| Compound | Space group | System | Functional | Remark | Result |
|---|---|---|---|---|---|
| Pt₂Hg₃Se₂Te₃ | C2/m | - | PET-OMat-S (machine-learned potential) | - | minimum optical phonon frequency ω_min at the Γ point (imaginary modes negative) 16.58 cm-1 |
| AuAgCu2 | I4/mmm | - | EAM (force field) | - | minimum optical phonon frequency ω_min at the Γ point (imaginary modes negative) 100.8 cm-1 |
| LiRhTe₂ | P-3m1 | - | PBEsol | - | minimum optical phonon frequency ω_min at the Γ point (imaginary modes negative) 134.4 cm-1 |
| TiIr₂Ga | Fm-3m | at the lattice parameters of MnIr₂Ga | HSE12 | doubtful | minimum optical phonon frequency ω_min at the Γ point (imaginary modes negative) 32.56 cm-1 |
| ordered In₀.₅Al₀.₅BP₂ | Pmm2 | 10 GPa | r2SCAN | - | minimum optical phonon frequency ω_min at the Γ point (imaginary modes negative) 81.17 cm-1 |
| SiGe | P63mc | +0.5% biaxial strain in the (10-10) plane | PBEsol | - | minimum optical phonon frequency ω_min at the Γ point (imaginary modes negative) 61.51 cm-1 |
| InGa₃Al₂Sb₆ | C222 | - | PBEsol | - | minimum optical phonon frequency ω_min at the Γ point (imaginary modes negative) 45.82 cm-1; average κL at 300 K 14.97 W/(m·K); average lattice thermal conductivity of the isotopically pure crystal at 300 K 15.10 W/(m·K) |
| LaIrGe₃ | I4mm | - | HSE06 | - | minimum optical phonon frequency ω_min at the Γ point (imaginary modes negative) 97.24 cm-1 |
| RhCu2Ga | P4/mmm | +1% uniaxial strain along [110] | r2SCAN | - | minimum optical phonon frequency ω_min at the Γ point (imaginary modes negative) 144.5 cm-1 |
| LiBiOSe | P4/nmm | - | MACE-MPA-0+D3(BJ) (machine-learned potential) | - | minimum optical phonon frequency ω_min at the Γ point (imaginary modes negative) 49.99 cm-1 |
| ZrTaFe₂ | P4/mmm | at the lattice parameters of ZrTaRu₂ | r2SCAN | - | minimum optical phonon frequency ω_min at the Γ point (imaginary modes negative) 85.38 cm-1 |
| LiSc₄Co₂ | R-3m | - | r2SCAN | doubtful: it relaxed to a cell whose proportions differ from the given one's by over 8% | minimum optical phonon frequency ω_min at the Γ point (imaginary modes negative) 119.1 cm-1 |
| A15 V3Sn | Pm-3n | -1% uniaxial strain along [110] | PBEsol | - | minimum optical phonon frequency ω_min at the Γ point (imaginary modes negative) 87.15 cm-1 |
| K2HgCl4 | C2/m | - | SevenNet-0+D3(BJ) (machine-learned potential) | doubtful: it relaxed to a cell whose proportions differ from the given one's by over 8% | minimum optical phonon frequency ω_min at the Γ point (imaginary modes negative) 52.52 cm-1 |
| B19 TiPt | Pmma | +4.5% uniaxial strain along [001], other dimensions held | r2SCAN | - | minimum optical phonon frequency ω_min at the Γ point (imaginary modes negative) 63.30 cm-1 |
| GaAl3N4 | P-43m | - | r2SCAN | - | minimum optical phonon frequency ω_min at the Γ point (imaginary modes negative) 247.1 cm-1; average κL at 300 K 127.7 W/(m·K); average lattice thermal conductivity of the isotopically pure crystal at 300 K 134.2 W/(m·K) |